Calculated properties

r²SCAN+SOC predicts that CsGeICl2 in Cm has a valence-band spin splitting Δv of 0.00 meV, an α (VB spin splitting) of 0.26 eV Å and a conduction-band spin splitting of 0.00 meV.